DFT results

HSE06+D3 predicts that C8H6Br4 (space group #2) has a distance from carbon to the furthest atom in its first coordination sphere of 1.483 Å.